Calculated properties

Within HSE06 hybrid DFT, SnCoF6 (#148) is found to have a unit cell volume (hexagonal axes) of 350.0 Å³ and a number of formula units Z of 3. ClO2F (#8) was studied in HSE06+D3, where its unit cell volume equals 143.8 Å³ and its number of atoms in the cell equals 8.